formula, space group, theory, remark, result
rosiaite-type lead metaantimonate, -, DFT (PBE), -, unit cell volume 137.6 Å³; number of formula units Z 1; volume per atom 15.29 Å³
ZnGa2HfN4, I-42m, hybrid DFT (HSE06), -, unit cell volume 198.7 Å³; number of formula units Z 2
Ga2Mn4TaV, "I4/mmm, tetragonal", DFT (r2SCAN), doubtful, unit cell volume (Z = 2) 226.4 Å³; volume per atom 14.15 Å³
B7CCrFe, "Pm, monoclinic", MACE-MPA-0 (machine-learned potential), -, unit cell volume 71.31 Å³; number of formula units Z 1
AgLiO, "P63/mmc, hexagonal", optB88-vdW, -, unit cell volume 69.92 Å³; number of atoms in the cell 6
titanium difluoride, "P-31m, trigonal", r2SCAN+U, -, unit cell volume 117.7 Å³; number of atoms in the cell 9
MoS4Se2Ta2, "P3m1, trigonal", vdW-DF3-opt2, -, unit cell volume (9 atoms) 181.8 Å³; volume per atom 20.20 Å³
CuAg3, P-6m2, DFT (r2SCAN), -, unit cell volume 63.97 Å³; number of atoms in the cell 4
Bi2Pd5, "C2/m, monoclinic", DFT (r2SCAN), -, unit cell volume 505.7 Å³; number of atoms in the cell 28
Rb2NaSnOF5, I4mm, DFT (r2SCAN), -, unit cell volume (20 atoms) 326.2 Å³; volume per atom 16.31 Å³
CrN2Zr, "P4/mmm, tetragonal", DFT (PBE), -, unit cell volume (4 atoms) 43.60 Å³
HfMo3N4, "P-6m2, hexagonal", DFT (r2SCAN), -, unit cell volume 83.29 Å³; number of atoms in the cell 8
Ba26CHfO26, "Fm-3m, cubic", r2SCAN0, -, unit cell volume 4476 Å³; number of atoms in the cell 216
βII-lithium manganese silicate, -, r2SCAN+U, -, unit cell volume (16 atoms) 167.5 Å³
Al4Pt4Y, "P63/mmc, hexagonal", DFT (r2SCAN), -, unit cell volume (Z = 2) 309.2 Å³
Sr2Ca3O5, R-3m, DFT (r2SCAN), -, unit cell volume (hexagonal axes) 449.1 Å³; number of atoms in the cell 30
DyKMo2O8, "Pbcn, orthorhombic", DFT (r2SCAN), -, unit cell volume (48 atoms) 742.1 Å³; volume per atom 15.46 Å³
BaSO4, I41/amd, SG4, -, unit cell volume 384.2 Å³; number of atoms in the cell 24; volume per atom 16.01 Å³
Heusler LiNi2Sn, -, DFT (PBEsol), -, unit cell volume 207.1 Å³; number of atoms in the cell 16
B5F4Y4, "Amm2, orthorhombic", DFT (r2SCAN), -, unit cell volume (26 atoms) 350.0 Å³
Ge3Nb2Si5W2, "P4mm, tetragonal", HSEsol, -, unit cell volume 170.9 Å³; number of formula units Z 1
B2O6Tl2Zr, "P-3, trigonal", r2SCAN+rVV10, -, unit cell volume (11 atoms) 168.6 Å³; volume per atom 15.33 Å³
strontium nitride iodide, "R-3m, rhombohedral", hybrid DFT (HSE06), -, unit cell volume (hexagonal axes) 323.2 Å³; number of formula units Z 3
EuGe, "Pnma, orthorhombic", DFT (PBE), -, unit cell volume (Z = 4) 209.0 Å³